## trigonal SrZrP₂O₈ (P-3m1)
r2SCAN results
mean Bader basin volume (Sr): 17.5 Å³
mean Bader basin volume (Zr): 10.0 Å³
mean Bader basin volume (P): 2.7 Å³
mean Bader basin volume (O): 16.5 Å³

## cubic Y2O3 (Ia-3), Sr on Y's site, site 8a at 0 0 0, in the growth that favours it most
r2SCAN with HSE06 band edges results
remark: further charges may be stable
formation energy with Fermi level in mid gap: -0.01 eV

## hexagonal PdMg₃ (P6₃/mmc)
r2SCAN results
states at the Fermi level: 0.46 per eV per atom

## Hg3AsS4Br (P63mc)
r2SCAN results
formation energy: -0.28 eV/atom

## trigonal Pb₂MgS₂Se (11-20) (P3m1), 6.1 Å film
WC results
surface electron affinity: 3.90 eV

## La4IrIn (C2/c)
r2SCAN results
states at the Fermi level per eV per atom of its element (La 5d): 0.74
states at the Fermi level per eV per atom of its element (La 4f): 0.079
states at the Fermi level per eV per atom of its element (Ir 5d): 0.19
states at the Fermi level per eV per atom of its element (In 5s): 0.029
states at the Fermi level per eV per atom of its element (In 5p): 0.40

## orthorhombic In₂Te (001) (Cmcm), terminated by In₂Te over In₂Te
r2SCAN+rVV10 results
tensile surface stress averaged over directions: 0.7 N/m

## HfTaMn2 (P4/mmm)
r2SCAN results
elastic constant (C11): 382 GPa
elastic constant (C12): 114 GPa
elastic constant (C13): 112 GPa
elastic constant (C33): 369 GPa
elastic constant (C44): 64.6 GPa
elastic constant (C66): 69.3 GPa

## monoclinic HfLa₂CaAs₄ (P2/m)
r2SCAN+rVV10 results
calculated band gap: 0.00 eV

## A-type lanthanum oxide, V_La defect
HSE06 results
net spin moment (charge -3): 0 μB

## cubic InAg₇ (Fm-3m)
r2SCAN results
mean on site force constant (Ag): 71 N/m
mean on site force constant (In): 87 N/m

## orthorhombic PbTi₅ (Cmmm)
PET-OMAD-S (machine-learned potential) results
lowest optical phonon at the zone centre (negative if imaginary): 107.1 cm⁻¹

## monoclinic NbCe₂KO₆ (C2/m)
r2SCAN+U results
field gradient Vzz (K): 2.14 ×10²¹ V/m²
field gradient's asymmetry (K): 0.57
quadrupole coupling size (K): 3.12 MHz
highest NQR line (K): 1.64 MHz
field gradient Vzz (Nb): 8.76 ×10²¹ V/m²
field gradient's asymmetry (Nb): 0.04

## VPt4S3Se7 (Cm)
PBEsol+DMFT results
largest lasting moment of a d shell in the paramagnet: 1.670 μB
largest instantaneous moment of a d shell: 2.263 μB

## tetragonal Co₃TaTi₄ (P4/mmm)
PBEsol results
density of states within about 0.4 eV of the Fermi level: 1.088 states/eV per atom

## FrAlP2S7 (C2)
r2SCAN+rVV10 results
energy above hull: 0.0 meV/atom
density: 3.18 g/cm³
formation energy with spin-orbit coupling: -0.773 eV/atom